DFT results

Compound & Space group & System & Method & Remark & Result \\
\hline
huntite (CaMg3(CO3)4) & - & - & DFT-r2SCAN & - & unsigned quadrupole coupling constant (QCC) of Mg 1.59 MHz; highest-frequency Mg NQR line 0.430 MHz \\
Sc3AgC & R-3c, No. 167 & - & DFT-r2SCAN & - & ε′(633 nm) 9.9; imaginary dielectric function ε_2(633 nm) 14 \\
Rb2PdOSe & Imm2, No. 44 & - & r2SCAN+D3(BJ)-ATM & - & effective mass of electrons 0.99 m₀ \\
Ta3W13 & Amm2, No. 38 & +1% axial strain in the [010] direction & DFT-r2SCAN & - & largest W–ligand distance in the first coordination shell 2.804 Å; average transverse strain -0.298 % \\
SrCa2YSe4 & P2/m & neutral Sr interstitial, 32-atom cell, from the pure elements & rev-vdW-DF2 & - & formation enthalpy 4.5 eV \\
In0.64Sn0.36O1.68 glass & - & - & r2SCAN+rVV10 & a learned potential made the glass; this method failed its lab check; its conductivities tend to be low & thermal conductivity at 100 K from Allen-Feldman theory 0.439 W/(m K); thermal conductivity at 150 K from Allen-Feldman theory 0.579 W/(m K); thermal conductivity at 200 K from Allen-Feldman theory 0.676 W/(m K); thermal conductivity at 250 K from Allen-Feldman theory 0.744 W/(m K); thermal conductivity at 400 K from Allen-Feldman theory 0.848 W/(m K); thermal conductivity at 500 K from Allen-Feldman theory 0.879 W/(m K) \\
HgMo3Se6 & P-6m2 & - & HSE06 with spin-orbit coupling & - & calculated band-gap energy 0.7 eV \\
BN(0001) (P6_3/mmc) on InN(10-10) (P6_3mc) & - & - & r2SCAN+rVV10 & - & work of separation W_sep 0.508 J m⁻²; minimum interfacial distance 1.68 Å; interface dipole barrier 0.272 eV \\